Computed values

| Crystal | Symmetry | Functional | Result |
|---|---|---|---|
| IrCu | No. 99 | r²SCAN | volume of the conventional unit cell (Z = 3) 78.03 Å³; volume per atom 13.01 Å³ |
| Ba2AlSnAs | No. 11 | optB88-vdW | volume of the conventional unit cell 360.3 Å³; number of atoms in the cell 10 |